Simulation summary

At the r2SCAN+rVV10 level, La4IrTeS2 in P2/m shows a La 5d PDOS at EF (states/eV/La atom) of 0.90, a La 4f PDOS at EF (states/eV/La atom) of 0.094, an Ir 5d PDOS at EF (states/eV/Ir atom) of 0.24, a Te 5s PDOS at EF (states/eV/Te atom) of 0.003, a Te 5p PDOS at EF (states/eV/Te atom) of 0.079 and a S 3p PDOS at EF (states/eV/S atom) of 0.061.
At the r2SCAN meta-GGA level, MgPd4Ag4 in I4/mmm shows a Pd 4d PDOS at EF (states/eV/Pd atom) of 0.27 and an Ag 4d PDOS at EF (states/eV/Ag atom) of 0.048.